Calculated properties

Calculations on a film of a-MgO on InAlAs₂ with r2SCAN (remark: a learned potential made the glass; this method failed its lab check) yield a mass density of the insulator of 2.906 g/cm³ and a relative permittivity of the insulating film at optical frequencies of 2.899. With r2SCAN, we obtain for a film of a-Be₀.₅Lu₀.₅O₀.₇₆N₀.₃₃ on silicon (remark: a learned potential made the glass; this method failed its lab check) a mass density of the insulator of 7.505 g/cm³ and a relative permittivity of the insulating film at optical frequencies of 4.058.